Within HISS, In2MgSe4 [I-42m, tetragonal] is found to have a lowest optical phonon frequency at Γ (imaginary shown as negative) of 68.92 cm^-1.

Within PBEsol, Al4SiC4 [P63mc, hexagonal] (uniaxial ε_[11-20] = +2.25%, ε_⊥ = 0) is found to have a lowest optical phonon frequency at Γ (imaginary shown as negative) of 80.41 cm^-1, a one-third of the trace of the high-frequency dielectric tensor of 8.046 and an isotropically averaged refractive index n(λ → ∞) of 2.837.

Within PBEsol, IrRhCdGa [F-43m] is found to have a lowest optical phonon frequency at Γ (imaginary shown as negative) of 142.2 cm^-1.

PdSnS [Pca21] was studied in PBEsol, where its lowest optical phonon frequency at Γ (imaginary shown as negative) equals 82.25 cm^-1.